Within MACE-MPA-0+D3(BJ) (machine-learned potential), the (100) surface of Al2MoO6 (P42/mnm) (9.0 Å film) is found to have a surface energy of 1.21 J/m^2.
UBa2Li2Se5 (No. 12) was studied in r2SCAN+rVV10, where its maximum integrated spin magnetization within an atomic sphere equals 2.01 μ_B.
Pd4MgY2Ge3 (No. 115) was studied in r²SCAN, where its C11 equals 154 GPa, its C12 equals 78.8 GPa, its C13 equals 107 GPa, its C33 equals 144 GPa, its C44 equals 34.9 GPa and its C66 equals 33.9 GPa.
Within r2SCAN+rVV10, the (2 0 1) surface of CoS2 (No. 137) (remark: perhaps lowered by a distortion) is found to have a surface energy of 0.02 J/m^2.
Li on Zn's site in AgZn2InTe4 (I-42m) was studied in HSE06, where its acceptor ionization energy (0/-) equals 0.05 eV and its E_c − ε(0/-) equals 1.48 eV.
Within r²SCAN, W2TaSi6 (No. 21) is found to have a 5d-projected local density of states at the Fermi level per eV per tantalum atom of 0.44, a 5d-projected local density of states at the Fermi level per eV per tungsten atom of 0.50 and a 3p-projected local density of states at the Fermi level per eV per silicon atom of 0.044.
Within r²SCAN, SnZnLi2S4 (No. 7) is found to have a maximum e_33 over all directions of 0.28 C/m2, an effective d_33 along the optimum direction of 5.3 pC/N, a maximum piezoelectric strain constant in shear of 9.0 pC/N, an absolute value of the hydrostatic piezoelectric charge coefficient of 0.7 pC/N, an effective g_33 along the optimum direction of 75.6 mV m/N and a square of the maximum thickness-mode electromechanical coupling factor of 1.5 %.
A neutral vacant Sn site (Va(Sn)) in SnMg2GeN4 (No. 31) (tin chemical potential at its upper limit) was studied in r²SCAN (remark: ends as N on Sn's site beside a vacancy of N), where its net magnetic moment change Δμ equals 0.0 μ_B.
Ga2InCa3 (No. 123) was studied in r²SCAN, where its compression modulus equals 41 GPa.
Within r2SCAN with HSE06 band edges, Li on Sr's site in Sr3Ga4O9 (P-1) (site 2i at 0.06 0.05 0.19) is found to have a FWHM at 300 K of the luminescence from electron capture by a centre of charge 0 of 0.64 eV.
Hg2MgCs2Te4 (No. 12) was studied in r2SCAN+rVV10, where its magnitude of the Mg quadrupole coupling constant equals 11.8 MHz and its highest nuclear quadrupole resonance frequency of magnesium equals 3.51 MHz.
Within r²SCAN, CeNaKF6 (No. 147) is found to have an E_above_hull of 0.0 meV per atom, an E_coh of 4.87 eV/atom and a D_calc of 4.08 g/cm^3.
Within r²SCAN, TiFe5Al4 (P4/mmm) is found to have a calculated VBM–CBM gap of 0.00 eV.
W5Ge3 (No. 140) was studied in r²SCAN, where its mean energy for a set of vacant lattice sites equals -0.11 eV.
Al4RuSc2Ge2 (No. 139) was studied in r²SCAN, where its unscreened Drude plasma energy equals 3.58 eV, its minimum Drude plasma frequency over polarization directions equals 3.16 eV, its lowest bulk plasmon energy equals 16.40 eV, its solar absorptance α_s (opaque) equals 50 %, its luminous transmittance of a 10 nm thick film equals 28 % and its width of the hyperbolic frequency range equals 0.00 eV.
Within r²SCAN, MnAg6GeS8 (No. 216) is found to have a closest Mn–S contact distance of 2.16 angstrom, a closest Ge–S contact distance of 2.23 angstrom and a closest Ag–S contact distance of 2.49 angstrom.